Calculated properties

## Cs₃AuC₄N₄ (R3c)
AK13 results
average electronic part of the relative permittivity: 2.376
direction-averaged n(0): 1.541
linear birefringence (e-ray index minus o-ray index): -0.003

## KNa₂P (Immm)
PBEsol results
remark: doubtful
average electronic part of the relative permittivity: 7.030
direction-averaged n(0): 2.651

## Sc₂Se₂Te (Immm)
PBEsol results
remark: doubtful
average electronic part of the relative permittivity: 12.28
κl,avg (300 K): 5.626 W/m·K
average κL at 300 K (isotopically pure): 5.699 W/m·K
direction-averaged n(0): 3.503

## HgZn₄SSe₄ (I4̄m2)
PBEsol results
remark: doubtful
average electronic part of the relative permittivity: 8.432
direction-averaged n(0): 2.904

## CdZn5S4Te2 (Cm)
PBEsol results
remark: doubtful
average electronic part of the relative permittivity: 7.202
direction-averaged n(0): 2.684

## SrCa₅Se₆ (C2/m)
PBEsol results
average electronic part of the relative permittivity: 5.766
direction-averaged n(0): 2.401

## K₂MgGeSeS₃ (Cm)
r2SCAN results
average electronic part of the relative permittivity: 4.165
direction-averaged n(0): 2.041

## Ba2Sc2Ag2SeS5 (Cm)
r2SCAN results
remark: doubtful
average electronic part of the relative permittivity: 6.895
direction-averaged n(0): 2.626